Calculated properties

RS-DDH run on La2Hf3O9 (I23, no. 197), indium substitutional on hafnium, 1 out of 6 finished: computed HOMO-LUMO energy gap ΔE_HL = 2.548 eV, M_tot per cell = 1 Bohr magnetons, maximum local spin moment = 0.431 Bohr magnetons
PBEsol run on GaAl3PSb3 (Amm2, no. 38), selenium substitutional on phosphorus, Se doping level: 16.7% finished: computed HOMO-LUMO energy gap ΔE_HL = 0.000 eV
PBE0 run on NaNpCO5 (Pmn21, no. 31) finished: computed HOMO-LUMO energy gap ΔE_HL = 4.787 eV, maximum local spin moment = 1.562 Bohr magnetons
PBEsol run on SrNb2V2O11 (Cm, no. 8), hafnium substitutional on vanadium (site 1 of 2), 1 out of 4 finished: computed HOMO-LUMO energy gap ΔE_HL = 0.303 eV